formula, space group, method, bare intraband plasma frequency ħω_p [eV], lowest principal unscreened plasma frequency [eV], energy of the lowest-lying plasmon [eV], localized surface plasmon resonance quality factor −ε_1/ε_2 at 633 nm, solar-weighted absorptance of an optically thick sample [%], daylight transmittance of a 10 nm film [%]
Sr2Pd3In, "P6_3/mmc, No. 194", r²SCAN, 3.93, 3.38, 7.90, 0.36, 40, 35